W2AlC (space group No. 194) was studied in LDA, where its unit cell volume (Z = 2) equals 102.4 Å³ and its volume per atom equals 12.80 Å³.
C6H10N4O (space group No. 2) was studied in r2SCAN+rVV10, where its unit cell volume (42 atoms) equals 409.9 Å³ and its volume per atom equals 9.760 Å³.
Within PBE, NbNi2B2 (space group C2/m) is found to have a unit cell volume (10 atoms) of 101.0 Å³ and a volume per atom of 10.10 Å³.
PtCoNi6 (space group No. 25) was studied in PET-OMat-S (machine-learned potential), where its unit cell volume equals 92.00 Å³ and its number of formula units Z equals 1.
Ti2V2ZnAlC2 (space group No. 44) was studied in PBEsol, where its unit cell volume equals 399.6 Å³ and its number of formula units Z equals 4.
Within GFN1-xTB (tight binding), boron monophosphide (BP) (space group No. 194) is found to have a unit cell volume (Z = 2) of 62.90 Å³.
Within r2SCAN+rVV10, Ta3Te2 (space group No. 129) is found to have a unit cell volume of 224.9 Å³ and a number of atoms in the cell of 10.
Within PBE, AgInCuSn (space group No. 6) is found to have a unit cell volume of 168.5 Å³ and a number of formula units Z of 2.